r²SCAN predicts that SrLa [I-4m2] has a largest atomic magnetic moment of 0.49 Bohr magnetons, a net magnetization of 0.00 T, an absolute value of the spin polarization at EF of 0.00 % and a lowest energy among non-FM spin configurations, referenced to FM of -25 meV per magnetic atom.
r2SCAN+rVV10 with HSE06 band edges predicts that Fm-3m CaS(100) on Pm-3m SrZrO3(100), fit 3 has a valence band offset ΔEv (positive if lower in SrZrO3) of 0.907 eV and a conduction band offset ΔEc (positive if lower in SrZrO3) of -0.546 eV.
HSE06 predicts that Ba2As [I4/mmm] (+3% biaxial strain in the (100) plane, other dimensions held) has a lowest zone-center optical phonon frequency (negative if imaginary) of -46.94 cm⁻¹.
PBEsol + spin-orbit coupling predicts that SrPt3P [P4/nmm] has a Tc (μ* = 0.10) of 8.1 K and a Tc (μ* = 0.16) of 6.1 K.
HSE06 gives Fe on Zn's site in zinc-blende ZnS [F-43m] a (0/+1) level relative to the valence band maximum of 0.66 eV, a (0/+1) level's depth below the conduction band minimum of 2.71 eV, a (-1/0) level relative to the valence band maximum of 3.22 eV and a (-1/0) level's depth below the conduction band minimum of 0.15 eV. Experiment gives ZnS (phase not stated) a defect level above the valence band of 1.75 eV (for Fe, single donor (0/+)) and a defect level above the valence band of 2.01 eV (for Fe, donor (0/+), substitutional on cation site).
HSE06 + spin-orbit coupling gives the Si1−xGex (x = 0.375)–Si1−xGex (x = 0.5) heterointerface, coherently strained to (001)-oriented Ge a conduction band offset ΔEc (positive if lower in Si0.625Ge0.375) of 0.122 eV, a valence band offset ΔEv (positive if lower in Si0.5Ge0.5) of -0.0567 eV, a calculated band gap of Si0.625Ge0.375 of 0.602 eV and a calculated band gap of Si0.5Ge0.5 of 0.668 eV.
r2SCAN + spin-orbit coupling gives conduction electrons in Sr2SnO4 [Cmce] a Seebeck coefficient S at T = 600 K and doping concentration 1e+18 cm⁻³ of -467 μV/K, a Seebeck coefficient S at T = 600 K and doping concentration 1e+19 cm⁻³ of -272 μV/K and a Seebeck coefficient S at T = 600 K and doping concentration 1e+20 cm⁻³ of -106 μV/K.
PBEsol predicts that B19 TiPt has a calculated electronic band gap of 0.00 eV.
r²SCAN gives Hf2NiPt [Amm2] a calculated fundamental gap including spin–orbit effects of 0.00 eV.
r²SCAN predicts that Zr3AlN [Cmcm] has a ΔHf of -1.10 eV/atom.
HSE06 + spin-orbit coupling predicts that hole transport in Al3O3(PO4) [R3m] has a Seebeck coefficient S at T = 900 K and doping concentration 1e+18 cm⁻³ of 858 μV/K, a Seebeck coefficient S at T = 900 K and doping concentration 1e+19 cm⁻³ of 659 μV/K, a Seebeck coefficient S at T = 900 K and doping concentration 1e+20 cm⁻³ of 461 μV/K and a Seebeck coefficient S at T = 900 K and doping concentration 1e+21 cm⁻³ of 265 μV/K.
r2SCAN with HSE06's shift predicts that amorphous Ga74Al26 oxide (remark: a learned potential made the glass) has a RI at 633 nm of 1.844.